Calculated properties

According to r2SCAN meta-GGA, Pd2Pt7GaSb2 (space group Cmmm) has an imaginary part of the interband dielectric function at 0.5 eV of 53, an imaginary part of the interband dielectric function at 0.75 eV of 41, an imaginary part of the interband dielectric function at 1 eV of 38, an imaginary part of the interband dielectric function at 1.25 eV of 38, an imaginary part of the interband dielectric function at 1.5 eV of 43 and an imaginary part of the interband dielectric function at 2 eV of 31.
According to PET-OMat-S (machine-learned potential), Pd4AgAl5 (space group P4/mmm) has a min. optical phonon freq. at Γ (imag. as negative) of 55.35 cm⁻¹.
At the r2SCAN meta-GGA level, Ir1 Nb3 O12 Rb2 (space group R-3m) shows an oxygen 2p occupation number per atom of 4.8 and an occupied O 2p band center relative to the Fermi level of -2.75 eV.
According to r2SCAN meta-GGA, a slab model of the (010) surface of Bi1 Pd4 Pt1 (~8 Å thick, indexed on the ordered crystal's axes, outermost Pd replaced by Au) has a work function of 5.07 eV.